formula & symmetry & case & theory & result \\
\hline
SnNi$_{2}$Co$_{2}$Mn$_{2}$Ge & #47 & - & r2SCAN & maximum magnetic moment on an individual atom 3.70 Bohr magnetons; μ_0M_s 1.24 T; magnitude of the spin polarization at the Fermi level 22 %; E(lowest non-FM order) − E(FM) 137 meV per magnetic atom \\
ScK$_{2}$Si$_{4}$O$_{10}$F & #87 & at 300 K & r2SCAN & isochoric heat capacity per unit volume 1.97 MJ/(m³ K) \\